Simulation summary

When Cs3VO8C [Cm, #8] is calculated with r²SCAN, the vibrational entropy (50 K) is 69 J/(mol K), the vibrational entropy (100 K) is 151 J/(mol K), the vibrational entropy (200 K) is 273 J/(mol K), the vibrational entropy (298 K) is 361 J/(mol K), the vibrational entropy (600 K) is 547 J/(mol K) and the vibrational entropy (1000 K) is 701 J/(mol K).
We ran r²SCAN on orthorhombic Mn2B [Fddd, #70] and found that its vibrational entropy (50 K) is 0.9 J/(mol K), its vibrational entropy (100 K) is 8.1 J/(mol K), its vibrational entropy (200 K) is 30.9 J/(mol K), its vibrational entropy (298 K) is 52.2 J/(mol K), its vibrational entropy (600 K) is 97.8 J/(mol K) and its vibrational entropy (1000 K) is 134.4 J/(mol K). Experiment gives Mn2B (tetragonal, I4/mcm) a standard entropy of 66.4 J/(mol K) (298 K).
We ran r²SCAN on CuScOTe [P4/nmm] and found that its vibrational entropy (50 K) is 16.8 J/(mol K), its vibrational entropy (100 K) is 46.8 J/(mol K), its vibrational entropy (200 K) is 94.4 J/(mol K), its vibrational entropy (298 K) is 128.4 J/(mol K), its vibrational entropy (600 K) is 193.6 J/(mol K) and its vibrational entropy (1000 K) is 243.6 J/(mol K).
When Cs3As2Cl9 [P-3m1, #164] is calculated with r2SCAN+rVV10, the vibrational entropy (50 K) is 111 J/(mol K), the vibrational entropy (100 K) is 260 J/(mol K), the vibrational entropy (200 K) is 465 J/(mol K), the vibrational entropy (298 K) is 596 J/(mol K), the vibrational entropy (600 K) is 836 J/(mol K) and the vibrational entropy (1000 K) is 1012 J/(mol K).
We ran r2SCAN+rVV10 on ordered ZnTe0.8Se0.2 [P3m1, #156] and found that its vibrational entropy (50 K) is 13.2 J/(mol K), its vibrational entropy (100 K) is 32.8 J/(mol K), its vibrational entropy (200 K) is 61.6 J/(mol K), its vibrational entropy (298 K) is 80.4 J/(mol K), its vibrational entropy (600 K) is 114.6 J/(mol K) and its vibrational entropy (1000 K) is 139.8 J/(mol K).
When GeS2O8 [C2/c, #15] is calculated with r2SCAN+rVV10, the vibrational entropy (50 K) is 18 J/(mol K), the vibrational entropy (100 K) is 50 J/(mol K), the vibrational entropy (200 K) is 116 J/(mol K), the vibrational entropy (298 K) is 175 J/(mol K), the vibrational entropy (600 K) is 317 J/(mol K) and the vibrational entropy (1000 K) is 442 J/(mol K).
When CoS2 [Pa-3] is calculated with r²SCAN, the vibrational entropy (50 K) is 1.8 J/(mol K), the vibrational entropy (100 K) is 12.6 J/(mol K), the vibrational entropy (200 K) is 41.7 J/(mol K), the vibrational entropy (298 K) is 66.0 J/(mol K), the vibrational entropy (600 K) is 114.3 J/(mol K) and the vibrational entropy (1000 K) is 151.8 J/(mol K). When it is measured, the standard entropy is 74.8 J/(mol K) (cattierite, 298 K).
When GdScBr6 [C2] is calculated with r2SCAN+rVV10, the vibrational entropy (50 K) is 73.6 J/(mol K), the vibrational entropy (100 K) is 160.8 J/(mol K), the vibrational entropy (200 K) is 279.2 J/(mol K), the vibrational entropy (298 K) is 355.2 J/(mol K), the vibrational entropy (600 K) is 492.0 J/(mol K) and the vibrational entropy (1000 K) is 592.8 J/(mol K).
We ran r2SCAN+rVV10 on AlAgTeS [Cc, #9] and found that its vibrational entropy (50 K) is 27.6 J/(mol K), its vibrational entropy (100 K) is 60.8 J/(mol K), its vibrational entropy (200 K) is 110.8 J/(mol K), its vibrational entropy (298 K) is 145.6 J/(mol K), its vibrational entropy (600 K) is 212.0 J/(mol K) and its vibrational entropy (1000 K) is 262.4 J/(mol K).
When Cu2NiSnO4 (copper nickel tin oxide) [P2/m, #10] is calculated with r2SCAN+U, the vibrational entropy (50 K) is 16.0 J/(mol K), the vibrational entropy (100 K) is 52.0 J/(mol K), the vibrational entropy (200 K) is 120.0 J/(mol K), the vibrational entropy (298 K) is 176.0 J/(mol K), the vibrational entropy (600 K) is 297.6 J/(mol K) and the vibrational entropy (1000 K) is 395.2 J/(mol K).
When epsilon-Bi2O3 [Pccn] is calculated with r²SCAN, the vibrational entropy (50 K) is 23.5 J/(mol K), the vibrational entropy (100 K) is 55.0 J/(mol K), the vibrational entropy (200 K) is 105.5 J/(mol K), the vibrational entropy (298 K) is 144.5 J/(mol K), the vibrational entropy (600 K) is 223.0 J/(mol K) and the vibrational entropy (1000 K) is 284.5 J/(mol K). Experimentally, Bi2O3 (P21/c) has a standard entropy of 151.5 J/(mol K) (298.15 K).
We ran r2SCAN+U on double perovskite MoMnBa2O6 [Fm-3m, #225] and found that its vibrational entropy (50 K) is 21 J/(mol K), its vibrational entropy (100 K) is 74 J/(mol K), its vibrational entropy (200 K) is 172 J/(mol K), its vibrational entropy (298 K) is 248 J/(mol K), its vibrational entropy (600 K) is 404 J/(mol K) and its vibrational entropy (1000 K) is 528 J/(mol K).
We ran r²SCAN on BaCuPO4F [P2_12_12_1, #19] and found that its vibrational entropy (50 K) is 16.0 J/(mol K), its vibrational entropy (100 K) is 51.2 J/(mol K), its vibrational entropy (200 K) is 118.4 J/(mol K), its vibrational entropy (298 K) is 172.0 J/(mol K), its vibrational entropy (600 K) is 286.4 J/(mol K) and its vibrational entropy (1000 K) is 381.6 J/(mol K).
When AgYSeS [Cmm2, #35] is calculated with r²SCAN, the vibrational entropy (50 K) is 24.8 J/(mol K), the vibrational entropy (100 K) is 62.8 J/(mol K), the vibrational entropy (200 K) is 119.6 J/(mol K), the vibrational entropy (298 K) is 156.4 J/(mol K), the vibrational entropy (600 K) is 224.4 J/(mol K) and the vibrational entropy (1000 K) is 275.2 J/(mol K).
When MnGa2MoO6 (manganese gallium molybdenum oxide) [C2/c, #15] is calculated with r2SCAN+U, the vibrational entropy (50 K) is 10 J/(mol K), the vibrational entropy (100 K) is 42 J/(mol K), the vibrational entropy (200 K) is 120 J/(mol K), the vibrational entropy (298 K) is 188 J/(mol K), the vibrational entropy (600 K) is 337 J/(mol K) and the vibrational entropy (1000 K) is 458 J/(mol K).
We ran r²SCAN on LaRuGe3 (lanthanum ruthenium germanide) [I4mm, #107] and found that its vibrational entropy (50 K) is 20.0 J/(mol K), its vibrational entropy (100 K) is 64.0 J/(mol K), its vibrational entropy (200 K) is 133.5 J/(mol K), its vibrational entropy (298 K) is 179.5 J/(mol K), its vibrational entropy (600 K) is 264.5 J/(mol K) and its vibrational entropy (1000 K) is 327.5 J/(mol K).
When KCuNpS3 (potassium copper neptunium sulfide) [Cmcm, #63] is calculated with r²SCAN, the vibrational entropy (50 K) is 25.2 J/(mol K), the vibrational entropy (100 K) is 72.0 J/(mol K), the vibrational entropy (200 K) is 150.0 J/(mol K), the vibrational entropy (298 K) is 204.0 J/(mol K), the vibrational entropy (600 K) is 304.8 J/(mol K) and the vibrational entropy (1000 K) is 380.4 J/(mol K).
When Ag3CrO4F [P-43m] is calculated with r²SCAN, the vibrational entropy (50 K) is 63.0 J/(mol K), the vibrational entropy (100 K) is 134.1 J/(mol K), the vibrational entropy (200 K) is 235.8 J/(mol K), the vibrational entropy (298 K) is 306.0 J/(mol K), the vibrational entropy (600 K) is 445.5 J/(mol K) and the vibrational entropy (1000 K) is 556.2 J/(mol K).
When KPb2I5 (potassium lead iodide) [I4/mcm, #140] is calculated with r2SCAN+rVV10, the vibrational entropy (50 K) is 128.0 J/(mol K), the vibrational entropy (100 K) is 245.6 J/(mol K), the vibrational entropy (200 K) is 377.6 J/(mol K), the vibrational entropy (298 K) is 456.0 J/(mol K), the vibrational entropy (600 K) is 595.2 J/(mol K) and the vibrational entropy (1000 K) is 696.8 J/(mol K).
When La2OSe2 [Pnma, #62] is calculated with r2SCAN+rVV10, the vibrational entropy (50 K) is 22.5 J/(mol K), the vibrational entropy (100 K) is 65.5 J/(mol K), the vibrational entropy (200 K) is 132.0 J/(mol K), the vibrational entropy (298 K) is 177.0 J/(mol K), the vibrational entropy (600 K) is 261.0 J/(mol K) and the vibrational entropy (1000 K) is 324.0 J/(mol K).
When Tm3Au3Sb4 (thulium gold antimonide) [I-43d, #220] is calculated with r²SCAN, the vibrational entropy (50 K) is 81 J/(mol K), the vibrational entropy (100 K) is 201 J/(mol K), the vibrational entropy (200 K) is 357 J/(mol K), the vibrational entropy (298 K) is 453 J/(mol K), the vibrational entropy (600 K) is 625 J/(mol K) and the vibrational entropy (1000 K) is 752 J/(mol K).
When ZnMnTe2 (zinc manganese telluride) [P-4m2, #115] is calculated with r2SCAN+rVV10, the vibrational entropy (50 K) is 31.6 J/(mol K), the vibrational entropy (100 K) is 72.0 J/(mol K), the vibrational entropy (200 K) is 130.0 J/(mol K), the vibrational entropy (298 K) is 167.6 J/(mol K), the vibrational entropy (600 K) is 236.0 J/(mol K) and the vibrational entropy (1000 K) is 286.8 J/(mol K).
We ran r²SCAN on Ag3P11 (silver phosphide) [Cm, #8] and found that its vibrational entropy (50 K) is 46 J/(mol K), its vibrational entropy (100 K) is 126 J/(mol K), its vibrational entropy (200 K) is 269 J/(mol K), its vibrational entropy (298 K) is 381 J/(mol K), its vibrational entropy (600 K) is 605 J/(mol K) and its vibrational entropy (1000 K) is 778 J/(mol K).
We ran r²SCAN on MgOHF [Pnma, #62] and found that its vibrational entropy (50 K) is 1.6 J/(mol K), its vibrational entropy (100 K) is 9.2 J/(mol K), its vibrational entropy (200 K) is 33.6 J/(mol K), its vibrational entropy (298 K) is 57.2 J/(mol K), its vibrational entropy (600 K) is 110.4 J/(mol K) and its vibrational entropy (1000 K) is 154.8 J/(mol K).
We ran r²SCAN on ordered ZnSe0.2S0.8 [P3m1, #156] and found that its vibrational entropy (50 K) is 6.8 J/(mol K), its vibrational entropy (100 K) is 20.2 J/(mol K), its vibrational entropy (200 K) is 44.2 J/(mol K), its vibrational entropy (298 K) is 61.6 J/(mol K), its vibrational entropy (600 K) is 94.8 J/(mol K) and its vibrational entropy (1000 K) is 120.0 J/(mol K).
When Bi2Ge3O9 [P6_3/m, #176] is calculated with r²SCAN, the vibrational entropy (50 K) is 39 J/(mol K), the vibrational entropy (100 K) is 106 J/(mol K), the vibrational entropy (200 K) is 227 J/(mol K), the vibrational entropy (298 K) is 322 J/(mol K), the vibrational entropy (600 K) is 528 J/(mol K) and the vibrational entropy (1000 K) is 697 J/(mol K).
When BaF [Fddd] is calculated with r²SCAN, the vibrational entropy (50 K) is 13.8 J/(mol K), the vibrational entropy (100 K) is 33.6 J/(mol K), the vibrational entropy (200 K) is 62.4 J/(mol K), the vibrational entropy (298 K) is 81.0 J/(mol K), the vibrational entropy (600 K) is 115.0 J/(mol K) and the vibrational entropy (1000 K) is 140.4 J/(mol K).
When TaF5 (tantalum fluoride) [Pnma, #62] is calculated with r2SCAN+rVV10, the vibrational entropy (50 K) is 25.2 J/(mol K), the vibrational entropy (100 K) is 61.2 J/(mol K), the vibrational entropy (200 K) is 121.2 J/(mol K), the vibrational entropy (298 K) is 166.2 J/(mol K), the vibrational entropy (600 K) is 258.0 J/(mol K) and the vibrational entropy (1000 K) is 331.8 J/(mol K). Experiment gives TaF5 (monoclinic, C2/m) a standard entropy of 170 J/(mol K).
When TaIrSi (tantalum iridium silicide) [F-43m, #216] is calculated with r²SCAN, the vibrational entropy (50 K) is 6.0 J/(mol K), the vibrational entropy (100 K) is 23.7 J/(mol K), the vibrational entropy (200 K) is 58.8 J/(mol K), the vibrational entropy (298 K) is 84.9 J/(mol K), the vibrational entropy (600 K) is 134.4 J/(mol K) and the vibrational entropy (1000 K) is 172.2 J/(mol K).
We ran r2SCAN+rVV10 on PaCl5 (protactinium chloride) [C2/c, #15] and found that its vibrational entropy (50 K) is 48.6 J/(mol K), its vibrational entropy (100 K) is 104.4 J/(mol K), its vibrational entropy (200 K) is 184.8 J/(mol K), its vibrational entropy (298 K) is 239.4 J/(mol K), its vibrational entropy (600 K) is 340.2 J/(mol K) and its vibrational entropy (1000 K) is 415.8 J/(mol K).
We ran r²SCAN on MnGa intermetallic [R-3m, #166] and found that its vibrational entropy (50 K) is 6.2 J/(mol K), its vibrational entropy (100 K) is 21.8 J/(mol K), its vibrational entropy (200 K) is 48.6 J/(mol K), its vibrational entropy (298 K) is 66.8 J/(mol K), its vibrational entropy (600 K) is 100.8 J/(mol K) and its vibrational entropy (1000 K) is 126.0 J/(mol K).
When Cs4Mn2PdF12 [I41/amd] is calculated with r2SCAN+U, the vibrational entropy (50 K) is 97 J/(mol K), the vibrational entropy (100 K) is 245 J/(mol K), the vibrational entropy (200 K) is 467 J/(mol K), the vibrational entropy (298 K) is 625 J/(mol K), the vibrational entropy (600 K) is 933 J/(mol K) and the vibrational entropy (1000 K) is 1170 J/(mol K).